First-principles data

Formula & Space group & Case & Method & Remark & Result \\
\hline
ZnCdSe2 & I-42d, tetragonal & Se_Cd & r2SCAN+rVV10 with HSE06 band edges & - & unpaired-spin count for q = +2 0.00; unpaired-spin count for q = +1 1; unpaired-spin count for q = 0 0.00; unpaired-spin count for q = -1 1; unpaired-spin count for q = -2 0.00 \\
ZrO2 (zirconium oxide) & P42/nmc, tetragonal & Ru_Zr & r2SCAN with HSE06 band edges & further charges may be stable & unpaired-spin count for q = +4 2; unpaired-spin count for q = +2 2; unpaired-spin count for q = +1 3; unpaired-spin count for q = 0 0.00; unpaired-spin count for q = -1 1; unpaired-spin count for q = -4 0.00 \\
Y3LaO6 & C2, monoclinic & Cl_O, site 4c at 0.16 0.41 0.02 & r2SCAN with HSE06 band edges & further charges may be stable & unpaired-spin count for q = +1 0.00; unpaired-spin count for q = 0 1 \\
rhombohedral C3S & R3m, rhombohedral & Al_Si, site 3a at 0 0 0.66 & r2SCAN with HSE06 band edges & further charges may be stable; The perfect crystal gains by a distortion that a defect or a carrier set off in another calculation, so it is probably unstable at 0 K, and these numbers are for the undistorted form & unpaired-spin count for q = 0 1; unpaired-spin count for q = -1 0.00 \\